First-principles data

crystal	space group	theory	result
Chevrel phase InMo6Se8	R-3, No. 148	DFT-r2SCAN	DOS-weighted average of E − EF over occupied Se 4p states -3.26 eV
orthorhombic Y3GeSe2	Immm, No. 71	DFT-r2SCAN	DOS-weighted average of E − EF over occupied Se 4p states -4.83 eV
triclinic CsTlSb	P-1, No. 2	r2SCAN+rVV10	DOS-weighted average of E − EF over occupied Sb 5s states -8.80 eV; 5p-projected electron count per Sb site in the occupied bands 3.6; DOS-weighted average of E − EF over occupied Sb 5p states -2.11 eV
tetragonal Sc4AsSe4	I4/m, No. 87	DFT-r2SCAN	DOS-weighted average of E − EF over occupied Se 4p states -4.29 eV
monoclinic Hf2V4Ga3C3	C2/c, No. 15	DFT-r2SCAN	DOS-weighted average of E − EF over occupied Ga 4p states -3.75 eV; 2p-projected electron count per C site in the occupied bands 3.3; DOS-weighted average of E − EF over occupied C 2p states -4.40 eV
rhombohedral Rb3Ce3GeS8	R-3m, No. 166	r2SCAN+rVV10	DOS-weighted average of E − EF over occupied Ge 4s states -6.10 eV; 4p-projected electron count per Ge site in the occupied bands 1.7; 3p-projected electron count per S site in the occupied bands 4.7; DOS-weighted average of E − EF over occupied S 3p states -2.41 eV
orthorhombic Sc4HfAs5	Immm, No. 71	DFT-r2SCAN	DOS-weighted average of E − EF over occupied As 4p states -3.27 eV
orthorhombic Y7InS5	Cmcm, No. 63	DFT-r2SCAN	DOS-weighted average of E − EF over occupied S 3p states -5.44 eV
La6SnBi5	C2/m	r2SCAN+rVV10	DOS-weighted average of E − EF over occupied Sn 5p states -0.69 eV; 6s-projected electron count per Bi site in the occupied bands 1.6; DOS-weighted average of E − EF over occupied Bi 6s states -9.97 eV; 6p-projected electron count per Bi site in the occupied bands 3.7; DOS-weighted average of E − EF over occupied Bi 6p states -1.46 eV
orthorhombic GaTi2V2S8	Imm2, No. 44	DFT-r2SCAN	DOS-weighted average of E − EF over occupied V 3d states -2.06 eV; 3p-projected electron count per S site in the occupied bands 4.6; DOS-weighted average of E − EF over occupied S 3p states -3.47 eV
tetragonal LaZnBi2	P4/nmm, No. 129	r2SCAN+rVV10	DOS-weighted average of E − EF over occupied Bi 6s states -11.37 eV; 6p-projected electron count per Bi site in the occupied bands 3.6; DOS-weighted average of E − EF over occupied Bi 6p states -3.01 eV